r2SCAN+rVV10 predicts that BFrS₂ (R3̄c, no. 167) has a unit cell volume (hexagonal axes, Z = 18) of 2245 Å³ and a volume per atom of 31.18 Å³. PBEsol predicts that Mg₂N₄SiSn (Aem2, no. 39) has a unit cell volume of 392.2 Å³ and a number of atoms in the cell of 32. r²SCAN gives Al₁₆Ba₇MnO₃₂ (P1, no. 1) a unit cell volume of 825.4 Å³ and a number of formula units Z of 1. HSE06 gives Au₃Bi₂CsNa₂ (R3̄m, no. 166) a unit cell volume (hexagonal axes, 24 atoms) of 746.3 Å³. r²SCAN gives GaB3As3P (P3m1) a unit cell volume (Z = 1) of 121.2 Å³. r²SCAN predicts that Lu2NiPb2 (C2/m) has a unit cell volume (20 atoms) of 462.8 Å³. r2SCAN+D3(BJ) gives BiInOS₂ (P4/nmm, no. 129) a unit cell volume of 196.5 Å³ and a number of formula units Z of 2. PBEsol gives Li₂NaS₉ (Imm2, no. 44) a unit cell volume of 474.2 Å³, a number of atoms in the cell of 24 and a volume per atom of 19.76 Å³. MACE-MPA-0 (machine-learned potential) gives Ga4Al3SbAs6 (R3m) a unit cell volume (hexagonal axes, Z = 3) of 1024 Å³. r2SCAN+U+rVV10 gives O₆SnTi₂ (P4₂/mnm, no. 136) a unit cell volume of 196.6 Å³, a number of atoms in the cell of 18 and a volume per atom of 10.92 Å³. r2SCAN+rVV10 predicts that Rb3SbTe4 (I-43m) has a unit cell volume (16 atoms) of 660.0 Å³ and a volume per atom of 41.25 Å³. LC-ωPBE predicts that AlCs₂ScTe₄ (C2, no. 5) has a unit cell volume of 692.6 Å³, a number of atoms in the cell of 16 and a volume per atom of 43.29 Å³. r2SCAN+rVV10 predicts that Sr2ScZrAs4 (P2/m) has a unit cell volume (8 atoms) of 199.4 Å³. PBEsol gives BeCl₃Rb (Cmc2₁, no. 36) a unit cell volume of 539.1 Å³ and a number of atoms in the cell of 20. r²SCAN gives Pd4AlSb (Pnma) a unit cell volume (Z = 4) of 387.1 Å³ and a volume per atom of 16.13 Å³. PBE gives Gd₃KS₅ (Cmcm, no. 63) a unit cell volume of 946.1 Å³ and a number of formula units Z of 4. PBEsol predicts that GeSSc₂ (P6₃/mmc, no. 194) has a unit cell volume (Z = 2) of 151.4 Å³ and a volume per atom of 18.93 Å³. PET-OMat-S (machine-learned potential) gives Al₂AsCaIn (P3m1, no. 156) a unit cell volume (Z = 1) of 122.5 Å³ and a volume per atom of 24.49 Å³. LDA predicts that Sb4S3Te3 (R3m) has a unit cell volume (hexagonal axes) of 809.8 Å³ and a number of atoms in the cell of 30. PET-OMat-S+D3(BJ) (machine-learned potential) predicts that Zn2SSe (P-4m2) has a unit cell volume of 84.07 Å³ and a number of formula units Z of 1. PBE gives orthorhombic barium titanium oxide a unit cell volume of 135.5 Å³, a number of formula units Z of 2 and a volume per atom of 13.55 Å³. PET-OMat-S (machine-learned potential) predicts that Fe₂MnNi₃ (Pmmm, no. 47) has a unit cell volume (6 atoms) of 68.40 Å³. r2SCAN+rVV10 gives P₃Te₂Zr₄ (R3m, no. 160) a unit cell volume (hexagonal axes) of 598.3 Å³ and a number of formula units Z of 3. r2SCAN+rVV10 predicts that nickel(I) iodide (NiI) (F4̄3m, no. 216) has a unit cell volume (Z = 4) of 193.8 Å³ and a volume per atom of 24.23 Å³. WC predicts that CuIn₂PSe₂ (I4̄m2, no. 119) has a unit cell volume of 302.0 Å³ and a number of formula units Z of 2. PBE gives HgMgPbSe₃ (P6̄, no. 174) a unit cell volume (Z = 1) of 164.6 Å³. r²SCAN predicts that Al₂PSb (I4̄2d, no. 122) has a unit cell volume of 826.5 Å³, a number of atoms in the cell of 32 and a volume per atom of 25.83 Å³. LDA+U gives OsP4 (C2221) a unit cell volume (20 atoms) of 306.9 Å³. PBE predicts that AgI₅Li₄ (R3̄m, no. 166) has a unit cell volume (hexagonal axes, 30 atoms) of 833.4 Å³. r2SCAN+rVV10 gives Al₄MnPt₂ (R3̄m, no. 166) a unit cell volume (hexagonal axes) of 320.7 Å³ and a number of atoms in the cell of 21. SevenNet-l3i5 (machine-learned potential) predicts that NbO₆ScSr₂ (R3̄, no. 148) has a unit cell volume (hexagonal axes) of 406.9 Å³ and a number of formula units Z of 3. PBE gives BCuS₂ (R3m, no. 160) a unit cell volume (hexagonal axes, 12 atoms) of 177.9 Å³ and a volume per atom of 14.83 Å³.